Ag2GeHgTe4 (No. 82), point defect Cd_{Hg}, substitution level 1/4
functional: BEEF-vdW
remark: doubtful: it includes the strain energy of another functional's geometry
substitution energy E_sub: -0.78 eV

gamma-indium monoselenide, point defect Cu_{Se} (site 1 of 2), substitution level 1/14
functional: rVV10
substitution energy E_sub: 2.77 eV